When triclinic C3H4LiN7O in P-1, no. 2 (temp. 300 K) is calculated with r²SCAN+rVV10, the lattice thermal diffusivity is 1.8 mm²/s and the isochoric heat capacity is 1.81 MJ/(m³ K).